| compound | space group | case | method | remark | result |
|---|---|---|---|---|---|
| CaI2·2H2O | C2/m | - | r2SCAN+rVV10 | - | electron effective mass 0.46 m_e |
| Nd3PtCl3 | I4132 | - | r2SCAN+rVV10 | - | ρ_calc 6.11 g/cm³; energy relative to competing phases -9 meV/atom; D(E_F) 0.48 per eV per atom |
| Lu3Ti–SiO2 interface | - | - | r2SCAN meta-GGA | a learned potential made the glass | metal gate effective work function 3.379 eV; separated-electrode WF 2.950 eV |
| Zn4TeSe3 | R3m | Zn monovacancy, Wyck. 3a, frac. coords. 0 0 0 | HSE06 hybrid DFT | - | (2−/−) double acceptor level above the valence band 0.97 eV; (2−/−) double acceptor level below the conduction band 0.55 eV |
| anatase-type TaNO | - | (001) biaxial strain, ε = -3% | optB88-vdW | - | strain energy per atom 26.36 meV/atom; average of the two in-plane principal stresses (tension taken as positive) -9.867 GPa |
| MgIn2GeO6 | R3 | - | r2SCAN shifted to the HSE06 gap | - | direct absorption edge (α = 1 μm⁻¹) 4.20 eV; computed onset energy in excess of the band gap E_g 0.44 eV; direct absorption edge (α = 10 μm⁻¹) 4.87 eV; optical absorption coefficient for vertical transitions at a wavelength of 589 nm 0.00 per μm; limiting efficiency of a 0.5-micrometre-thick solar cell based on the direct absorption spectrum 0.1 % |
| SrMgGa4 | P-6m2 | - | r2SCAN meta-GGA | - | atomic volume 21 Å3/atom |
| BaAg(SO4)2 | P-1 | - | HSE06 hybrid DFT | - | maximum magnitude of the atomic-sphere moment μ(Ag) 0.58 μB |